Simulation summary

formula	space group	method	result
SrPdAsO6	P312, #149	DFT (r2SCAN)	resistivity times mean free path along worst axis 149 ×10⁻¹⁶ Ω m²; spin polarisation of current -100 %
KSF5	Cc, #9	DFT (r2SCAN)	distance to the next valence band 0.00 eV